DFT results

Calculations on orthorhombic Mg₃Ni₂Sc₂ (No. 65) with r2SCAN yield an abs(CQ) for Ni of 24.9 MHz and a maximum nickel nuclear quadrupole resonance (NQR) frequency of 13.9 MHz.

With r2SCAN, we obtain for tetragonal Ca₂MgSi₃Zn₄ (No. 115) an abs(CQ) for Mg of 7.34 MHz and a maximum magnesium nuclear quadrupole resonance (NQR) frequency of 2.20 MHz.

Calculations on tetragonal B₂CoFe₅Sc₂ (No. 127) with r2SCAN yield an abs(CQ) for Co of 6.35 MHz, a maximum cobalt nuclear quadrupole resonance (NQR) frequency of 1.36 MHz, a boron electric field gradient (Vzz) of -0.20 ×10²¹ V/m², an electric field gradient asymmetry η at the boron nucleus of 0.00, an abs(CQ) for B of 0.200 MHz and a maximum boron nuclear quadrupole resonance (NQR) frequency of 0.100 MHz.

Calculations on trigonal O₆SbScTi (No. 163) with r2SCAN yield an abs(CQ) for Ti of 11.9 MHz, a maximum titanium nuclear quadrupole resonance (NQR) frequency of 2.55 MHz, an antimony electric field gradient (Vzz) of 3.39 ×10²¹ V/m², an electric field gradient asymmetry η at the antimony nucleus of 0.00, an abs(CQ) for Sb of 44.5 MHz and a maximum antimony nuclear quadrupole resonance (NQR) frequency of 13.3 MHz.

Calculations on tetragonal CrMg₃₀O₃₂Zn (No. 123) with r2SCAN+U yield an abs(CQ) for Cr of 35.1 MHz and a maximum chromium nuclear quadrupole resonance (NQR) frequency of 17.6 MHz.

Calculations on ScTi2Sb (Cmcm) with r2SCAN yield an abs(CQ) for Sb of 49.9 MHz and a maximum antimony nuclear quadrupole resonance (NQR) frequency of 15.0 MHz.

Calculations on CaNiAs (P63/mmc) with r2SCAN yield an abs(CQ) for As of 7.69 MHz and a maximum arsenic nuclear quadrupole resonance (NQR) frequency of 3.84 MHz.

With r2SCAN, we obtain for tetragonal LaMgMnSi₂ (No. 119) an abs(CQ) for Mg of 0.882 MHz, a maximum magnesium nuclear quadrupole resonance (NQR) frequency of 0.264 MHz, a manganese electric field gradient (Vzz) of -1.91 ×10²¹ V/m², an electric field gradient asymmetry η at the manganese nucleus of 0.00, an abs(CQ) for Mn of 15.2 MHz and a maximum manganese nuclear quadrupole resonance (NQR) frequency of 4.56 MHz.

With r2SCAN, we obtain for rhombohedral BiF₆Rb (No. 148) an abs(CQ) for Bi of 73.4 MHz, a maximum bismuth nuclear quadrupole resonance (NQR) frequency of 12.2 MHz, a fluorine electric field gradient (Vzz) of 17.4 ×10²¹ V/m² and an electric field gradient asymmetry η at the fluorine nucleus of 0.07.

With r2SCAN, we obtain for rhombohedral CSbY₂ (No. 166) an abs(CQ) for Sb of 434 MHz and a maximum antimony nuclear quadrupole resonance (NQR) frequency of 130 MHz.

Calculations on Sc2Ge2O7 (Fd-3m) with r2SCAN yield an abs(CQ) for Ge of 13.9 MHz and a maximum germanium nuclear quadrupole resonance (NQR) frequency of 2.32 MHz.

With r2SCAN, we obtain for BaSrPt4Sn2 (P-6m2) an abs(CQ) for Sr of 52.6 MHz, a maximum strontium nuclear quadrupole resonance (NQR) frequency of 8.76 MHz, a tin electric field gradient (Vzz) of 16.5 ×10²¹ V/m² and an electric field gradient asymmetry η at the tin nucleus of 0.00.